{"formula": "Li2Nd2Si3", "sg": "Cmcm", "xc": "r²SCAN", "maximum phonon energy [meV]": 59}
{"formula": "LaSn", "sg": "Cmcm, no. 63", "xc": "PBEsol with spin–orbit coupling", "maximum phonon energy [meV]": 18}
{"formula": "CsCl-type ScIr", "xc": "PBEsol with spin–orbit coupling", "maximum phonon energy [meV]": 43}
{"formula": "NdMgPt", "sg": "P-62m", "xc": "r²SCAN", "maximum phonon energy [meV]": 35}
{"formula": "ordered Cd0.125Zn0.875Se", "sg": "F-43m, no. 216", "case": "electrons as charge carriers", "xc": "PBEsol on HSE06 bands", "maximum phonon energy [meV]": 30}
{"formula": "Sc5SiSe4", "sg": "I4/m, no. 87", "xc": "r²SCAN", "maximum phonon energy [meV]": 47}
{"formula": "HfGeS", "sg": "P4/nmm, no. 129", "xc": "r²SCAN", "maximum phonon energy [meV]": 40}
{"formula": "Nb3Te4", "sg": "P63/m, no. 176", "xc": "r²SCAN", "maximum phonon energy [meV]": 31}
{"formula": "Ti2Nb2C3", "sg": "C2/m, no. 12", "xc": "r²SCAN", "maximum phonon energy [meV]": 86}
{"formula": "LaCuSi", "sg": "P63/mmc, no. 194", "xc": "r²SCAN", "maximum phonon energy [meV]": 39}
{"formula": "CaTaIr2Al", "sg": "I-4m2, no. 119", "xc": "r²SCAN", "maximum phonon energy [meV]": 43}
{"formula": "SrHg3", "sg": "P63/mmc, no. 194", "xc": "r²SCAN", "maximum phonon energy [meV]": 14}